DFT results

SrCa5O6 (space group C2/m); DFT (r2SCAN); ΔEf: -3.16 eV/atom
Nb₄Mo₃Ru (space group Pmmm); OFR2; ΔEf: -0.20 eV/atom
La₆N₃S₄Cl (space group Pnma); DFT (r2SCAN); ΔEf: -2.21 eV/atom
Pd₂Au₈InSn (space group P1̄); DFT (PBEsol); ΔEf: -0.16 eV/atom
ScCo₂Al (space group P4/mmm); DFT (r2SCAN); ΔEf: -0.36 eV/atom
C₆H₄F₈N₂P₄ (space group P1̄); r²SCAN+rVV10; ΔEf: -1.11 eV/atom
CrPt₄CoP (space group P4/mmm); PET-OMat-S (machine-learned potential); ΔEf: -0.26 eV/atom
lithium iron orthosilicate (space group P2₁/c); r²SCAN+U; ΔEf: -2.49 eV/atom